According to r²SCAN+rVV10, C11H14ClN3O in P21 has an electric field gradient (EFG) Vzz at oxygen nuclei of -14.1 ×10²¹ V/m², an O-site field-gradient asymmetry parameter of 0.38, an absolute value of eQV_zz/h at the oxygen nucleus of 8.70 MHz, a highest O NQR frequency of 2.54 MHz, an electric field gradient (EFG) Vzz at chlorine nuclei of -3.35 ×10²¹ V/m² and a Cl-site field-gradient asymmetry parameter of 0.48.

According to DFT-r2SCAN, ZnCu3Zr4 in P4/mmm has an electric field gradient (EFG) Vzz at zirconium nuclei of -0.31 ×10²¹ V/m², a Zr-site field-gradient asymmetry parameter of 0.05, an absolute value of eQV_zz/h at the zirconium nucleus of 1.33 MHz, a highest Zr NQR frequency of 0.400 MHz, an electric field gradient (EFG) Vzz at zinc nuclei of -0.63 ×10²¹ V/m² and a Zn-site field-gradient asymmetry parameter of 0.02.

At the DFT-r2SCAN level, Fe2MnGe3 in Cmmm shows an electric field gradient (EFG) Vzz at manganese nuclei of -4.72 ×10²¹ V/m², a Mn-site field-gradient asymmetry parameter of 0.24, an absolute value of eQV_zz/h at the manganese nucleus of 37.7 MHz, a highest Mn NQR frequency of 11.2 MHz, an electric field gradient (EFG) Vzz at iron nuclei of -4.34 ×10²¹ V/m² and a Fe-site field-gradient asymmetry parameter of 0.16.

According to r²SCAN+rVV10, C17H17NO4Zn in C2 has an electric field gradient (EFG) Vzz at nitrogen nuclei of -8.36 ×10²¹ V/m², a N-site field-gradient asymmetry parameter of 0.22, an absolute value of eQV_zz/h at the nitrogen nucleus of 4.13 MHz, a highest N NQR frequency of 3.32 MHz, an electric field gradient (EFG) Vzz at zinc nuclei of 4.22 ×10²¹ V/m² and a Zn-site field-gradient asymmetry parameter of 0.49.

At the DFT-r2SCAN level, CuYCaSe3 in Cmcm shows an electric field gradient (EFG) Vzz at calcium nuclei of -1.46 ×10²¹ V/m², a Ca-site field-gradient asymmetry parameter of 0.61, an absolute value of eQV_zz/h at the calcium nucleus of 1.44 MHz, a highest Ca NQR frequency of 0.296 MHz, an electric field gradient (EFG) Vzz at yttrium nuclei of 1.83 ×10²¹ V/m² and an Y-site field-gradient asymmetry parameter of 0.18.

At the DFT-r2SCAN level, Ta2Ca4O9 in P-3c1 shows an electric field gradient (EFG) Vzz at tantalum nuclei of 11.0 ×10²¹ V/m², a Ta-site field-gradient asymmetry parameter of 0.00, an absolute value of eQV_zz/h at the tantalum nucleus of 846 MHz and a highest Ta NQR frequency of 181 MHz.

According to DFT-r2SCAN, PtNb6Ti2 in C2/m has an electric field gradient (EFG) Vzz at titanium nuclei of 2.06 ×10²¹ V/m², a Ti-site field-gradient asymmetry parameter of 0.34, an absolute value of eQV_zz/h at the titanium nucleus of 12.3 MHz and a highest Ti NQR frequency of 2.61 MHz.

According to DFT-r2SCAN, Pd2Tl2O7 in Fd-3m has an electric field gradient (EFG) Vzz at thallium nuclei of -20.0 ×10²¹ V/m² and a Tl-site field-gradient asymmetry parameter of 0.00.

According to DFT-r2SCAN, Hf3NiIr2ZnGa2 in Amm2 has an electric field gradient (EFG) Vzz at nickel nuclei of 3.68 ×10²¹ V/m², a Ni-site field-gradient asymmetry parameter of 0.51, an absolute value of eQV_zz/h at the nickel nucleus of 14.4 MHz, a highest Ni NQR frequency of 7.53 MHz, an electric field gradient (EFG) Vzz at zinc nuclei of 2.56 ×10²¹ V/m² and a Zn-site field-gradient asymmetry parameter of 0.35.

At the DFT-r2SCAN level, PtSc2Sb in Amm2 shows an electric field gradient (EFG) Vzz at antimony nuclei of -8.65 ×10²¹ V/m², a Sb-site field-gradient asymmetry parameter of 0.64, an absolute value of eQV_zz/h at the antimony nucleus of 114 MHz and a highest Sb NQR frequency of 31.9 MHz.

At the DFT-r2SCAN level, Y5LaSe6 in C2/m shows an electric field gradient (EFG) Vzz at lanthanum nuclei of -0.76 ×10²¹ V/m², a La-site field-gradient asymmetry parameter of 0.04, an absolute value of eQV_zz/h at the lanthanum nucleus of 3.80 MHz and a highest La NQR frequency of 0.814 MHz.

According to DFT-r2SCAN, IrRu2YB in P4/mmm has an electric field gradient (EFG) Vzz at yttrium nuclei of 1.51 ×10²¹ V/m², an Y-site field-gradient asymmetry parameter of 0.00, an electric field gradient (EFG) Vzz at ruthenium nuclei of -10.2 ×10²¹ V/m², an absolute value of eQV_zz/h at the ruthenium nucleus of 113 MHz and a highest Ru NQR frequency of 33.9 MHz.